Within r²SCAN, TiFeCoGe [F-43m] (remark: other calculations of this phase find no net moment) is found to have a total spin moment per formula unit of 1.01 μB.
Within LDA, MnCr3Te4 [#111] (remark: another spin order may be lower) is found to have a total spin moment per formula unit of 0.56 μB.
Within PBEsol, Ba2Ni3P3 [#71] (remark: doubtful) is found to have a total spin moment per formula unit of 0.09 μB.
VWPt2 [P4/mmm] was studied in r²SCAN, where its total spin moment per formula unit equals 0.61 μB.
Within r²SCAN+rVV10, Mn2TeSe3 [Pm] is found to have a total spin moment per formula unit of 6.11 μB.
CuRuCo4Ni4 [#10] was studied in r²SCAN (remark: another spin order may be lower), where its total spin moment per formula unit equals 10.88 μB.
Sr3Mn2ZrO9 [#164] was studied in r²SCAN+U, where its total spin moment per formula unit equals 0.00 μB.
Si(NH2)2F2 [#12] was studied in r²SCAN+D4, where its total spin moment per formula unit equals 0.00 μB.